| compound | space group | theory | result |
|---|---|---|---|
| P2TaNbO8 | Immm | PBE | volume of the unit cell 235.7 Å³; number of formula units Z 2 |
| HfInPtRh | F-43m | r²SCAN | volume of the unit cell 276.1 Å³; number of formula units Z 4; volume per atom 17.25 Å³ |
| C2HfZr | P4/mmm | PBEsol | volume of the unit cell 49.89 Å³; number of formula units Z 1; volume per atom 12.47 Å³ |
| BaCa3La2 | P4/mmm | r²SCAN | volume of the unit cell 267.1 Å³; number of formula units Z 1 |
| AlLaSe2 | Cm | PBE0 | volume of the unit cell (16 atoms) 395.9 Å³; volume per atom 24.75 Å³ |
| GeMoPdSi | Pmn21 | PBEsol | volume of the unit cell (8 atoms) 119.7 Å³ |
| Heusler AlCo2Ti | Fm-3m | PBEsol | volume of the unit cell (Z = 4) 191.3 Å³; volume per atom 11.96 Å³ |
| CdO6Sn2Zn | R3 | HSE06 | volume of the unit cell (hexagonal axes) 365.0 Å³; number of formula units Z 3 |
| tetragonal H2LiN | - | r²SCAN | volume of the unit cell 250.6 Å³; number of atoms in the cell 32 |
| Ir4CuNi3 | Fmm2 | PET-OMat-S (machine-learned potential) | volume of the unit cell 415.8 Å³; number of atoms in the cell 32 |
| KLiZnS2 | I-4m2 | LDA | volume of the unit cell (10 atoms) 188.9 Å³ |
| MoNTa | P4/nmm | PBE | volume of the unit cell (Z = 2) 74.94 Å³ |